Computed values

r²SCAN predicts that Y4BaSi3O13 (P6_3) has an electron mass (in the ab plane) of 4.7 m_e and an electron mass (along c) of 0.88 m_e. r2SCAN+rVV10 predicts that NpOBr (P4/nmm) has an electron mass (in the ab plane) of 3.6 m_e and an electron mass (along c) of 25 m_e. r2SCAN+rVV10 predicts that C5H6ClN3O3 (P2_1/c) has an electron mass (along a) of 1.5 m_e. r2SCAN+rVV10 predicts that Tb2PrK3Se6 (C2/m) has an electron mass (along b) of 0.47 m_e, an electron mass (along a) of 0.47 m_e and an electron mass (normal to the ab plane) of 0.72 m_e. r2SCAN+rVV10 gives NaBaInS3 (Cmcm) an electron mass (along a) of 0.22 m_e, an electron mass (along b) of 0.82 m_e and an electron mass (along c) of 1.1 m_e. r²SCAN gives AgCa2TeO6 (P1) an electron mass (at 2° from a) of 4.7 m_e and an electron mass (at 13° from b) of 15 m_e. r²SCAN predicts that langasite-type SnGa5La3O14 has an electron mass (in the ab plane) of 0.44 m_e and an electron mass (along c) of 0.42 m_e. r2SCAN+rVV10 predicts that C10H21Cl2N3OPt (P-1) has an electron mass (at 14° from [110]) of 3.4 m_e and an electron mass (at 8° from [1−10]) of 13 m_e.